DFT results

Calculations on PbN₂Cl₂ (C2/m) with r2SCAN+rVV10 yield an electron m* (∥ b) of 0.45 mₑ, a conduction-band effective mass along a of 0.48 mₑ and a conduction-band effective mass normal to the (001) plane of 6.3 mₑ.

With r2SCAN+rVV10, we obtain for C₁₂H₁₄N₂O₃S₃ (P-1) a me* (13° from [11−1]) of 2.3 mₑ, a me* at 7° from a of 5.9 mₑ and a me* (11° from [1−1−1]) of 23 mₑ.

Calculations on C₁₂H₂₄Al₂F₁₂N₂₄Zn₃ (R-3) with r2SCAN+rVV10 yield an electron mass m* in the basal (ab) plane of 21 mₑ and an electron effective mass along [001] of 18 mₑ.

With r2SCAN+U, we obtain for TiCeO₃Cl (C2/m) an electron m* (∥ b) of 4.7 mₑ and a conduction-band effective mass along a of 12 mₑ.